First-principles data

Sc-Cu compound Sc4Cu3 (R-3m, No. 166), in the Sc4Ir3 lattice / PBEsol / bulk resistivity at room temperature 52.2 micro-ohm cm
lanthanum ruthenium germanide LaRu2Ge2 (I4/mmm, No. 139) / r²SCAN / bulk resistivity at room temperature 19.0 micro-ohm cm
Sc2TeS (P63/mmc), -3.6% biaxial strain in the (0001) plane, other dimensions held / PBEsol / bulk resistivity at room temperature 17.4 micro-ohm cm
ordered Hf0.75Zr0.25N (Pm-3m, No. 221) / r²SCAN / bulk resistivity at room temperature 15.1 micro-ohm cm